Simulation summary

Crystal; Symmetry; Functional; Result
InPbLi2; Fm-3m, No. 225; DFT (PBE); "cell volume V 338.5 Å³; number of atoms in the cell 16"
In3Al2P3As2; R3m; r2SCAN-L; cell volume V (hexagonal axes, 30 atoms) 737.7 Å³